Computed values

## UP2O7 in P1
r2SCAN+U results
elastic constant (C45): -0.2 GPa
elastic constant (C46): 0.2 GPa
elastic constant (C56): 0.4 GPa